Simulation summary

At the Hartree-Fock+SOC level, BeCd₃Te₂Se₂ in Cmm2, No. 35 shows a unit cell volume (16 atoms) of 493.3 Å³.